Simulation summary

| Compound | Space group | Theory | Result |
|---|---|---|---|
| BiAlHf3N2 | P2/m | r2SCAN | magnetic moment 0.00 μB/formula unit |
| Al4Mg7BaTe14 | Cm | r²SCANh | net moment per formula unit 0.00 μB |